{"formula": "Ta", "sg": "Im-3m", "case": "Mg migration by the vacancy mechanism, bcc, on Ta's site, paired with a vacancy of Ta", "xc": "DFT (r2SCAN)", "Em (3D) [eV]": 0.83, "highest saddle-point energy for solute jumps [eV]": 0.56, "activation energy of the diffusion coefficient [eV]": 3.66, "energy required to form a vacancy [eV]": 3.05, "dopant–vacancy binding energy (positive for a bound pair) [eV]": 0.22}
{"formula": "LuRhAu2", "sg": "P4/mmm, no. 123", "xc": "PBEsol+DMFT", "maximum PM-phase persistent d-shell moment [μ_B]": 0.005, "maximum instantaneous local moment of a d shell [μ_B]": 1.140, "effective mass enhancement": 1.015}
{"formula": "KSr2UO5", "sg": "Immm, no. 71", "xc": "r2SCAN+U", "average atomic basin volume of potassium from Bader analysis [Å³]": 22.0, "average atomic basin volume of strontium from Bader analysis [Å³]": 18.2, "average atomic basin volume of uranium from Bader analysis [Å³]": 15.1, "average atomic basin volume of oxygen from Bader analysis [Å³]": 17.6}
{"formula": "(001)-oriented Ba5As4 surface", "sg": "Cmce, no. 64", "case": "terminated by 2 Ba, with As beneath", "xc": "r2SCAN+rVV10", "surface energy γ [J m⁻²]": 0.55}